Simulation summary

compound; system; functional; average nearest-neighbor distance ⟨d_NN⟩ [Å]; shortest center-to-vertex distance in the Te coordination polyhedron [Å]; distance from Te to its farthest first-shell neighbor [Å]
antifluorite Li₂Te; +2.4% uniaxial strain along [111], other dimensions held; PBEsol; 2.805; 2.805; 2.844